DFT results

When C15 Zn2Hf is calculated with BEEF-vdW, the volume of the conventional unit cell is 401.0 Å³ and the number of formula units Z is 8.

When Al4CuRu2 (space group R-3m) is calculated with r2SCAN meta-GGA, the volume of the conventional unit cell (hexagonal axes, Z = 3) is 298.0 Å³ and the volume per atom is 14.19 Å³.